Simulation summary

We ran DFT-PBE on gamma-Ag₃SI and found that its unit cell volume (hexagonal axes, 15 atoms) is 360.9 Å³.